| Formula | Symmetry | System | Functional | Seebeck coefficient at 600 K (doping 1e+18 per cm³) [μV/K] | Seebeck coefficient at 600 K (doping 1e+19 per cm³) [μV/K] | Seebeck coefficient at 600 K (doping 1e+20 per cm³) [μV/K] | Seebeck coefficient at 600 K (doping 1e+21 per cm³) [μV/K] |
|---|---|---|---|---|---|---|---|
| intermetallic LaCuSn | P63/mmc | holes in the valence band | HSE06 + spin-orbit coupling | -19 | -19 | -18 | 5 |